1. P2S4Sc5 (space group No. 12): r2SCAN net magnetization 0.00 μB per atom
2. CoMo2 (space group No. 140): r2SCAN net magnetization 0.00 μB per atom
3. Li24Zr6O19(O2)5 (space group Cm): r2SCAN+rVV10 net magnetization 0.00 μB per atom
4. CeCl6K2Na (space group No. 14): r2SCAN+U net magnetization 0.10 μB per atom
5. Ga4Hf5O16 (space group C2/m): r2SCAN net magnetization 0.00 μB per atom
6. AuNi3 (space group No. 221), on the lattice of AuCu3: HISS net magnetization 0.64 μB per atom [experimental value: unstrained Ni0.75Au0.25 (alloy, Fm-3m): saturation moment per atom 0.32 μB (quenched solid solution, from saturation magnetisation extrapolated to 0 K)]
7. Ge3O24P6SnSr2 (space group No. 2): r2SCANh net magnetization 0.00 μB per atom
8. LaMnOSe2 (space group No. 12): r2SCAN net magnetization 0.80 μB per atom
9. N3V2Zr (space group No. 123), on the lattice of ZrTi2N3: r2SCAN net magnetization 0.60 μB per atom
10. Cs2Te3U (space group No. 12): r2SCAN+rVV10 net magnetization 0.00 μB per atom
11. F6NiPb (space group No. 148): r2SCAN+U net magnetization 0.00 μB per atom
12. O6PtSr2Zn (space group No. 12): r2SCAN net magnetization 0.20 μB per atom
13. F3InMn(1 0 0) (space group No. 12), 21.6 Å film: PBEsol (remark: not the ground state) net magnetization 1.00 μB per atom
14. F9KRb3Zn2 (space group No. 164): r2SCAN net magnetization 0.07 μB per atom
15. F6NiPd (space group No. 148), spins parallel: r2SCAN0 net magnetization 0.25 μB per atom [experimental value: F6NiPd (LiSbF6 type, R-3): saturation moment per atom 0.177 μB (4.2 K, magnetization vs 1/H)]
16. Na4YNp3Se8 (space group R-3m): r2SCAN+rVV10 net magnetization 0.75 μB per atom
17. Br6InNa2Pu (space group No. 146): r2SCAN+U net magnetization 0.50 μB per atom
18. ClI3Pa (space group No. 12): r2SCAN+rVV10 net magnetization 0.00 μB per atom
19. MnPdSb4 (space group P2/m), spins parallel: LDA net magnetization 0.00 μB per atom
20. F6NaTiV (space group No. 15): r2SCAN+U net magnetization 0.22 μB per atom
21. CuHgITe (space group No. 51): r2SCAN net magnetization 0.00 μB per atom
22. Lu2Be17 (space group R-3m): r2SCAN net magnetization 0.00 μB per atom
23. Ba7CdO32Sn12 (space group No. 8): r2SCANh net magnetization 0.00 μB per atom
24. CaLiSb (space group No. 62): r2SCAN+rVV10 net magnetization 0.00 μB per atom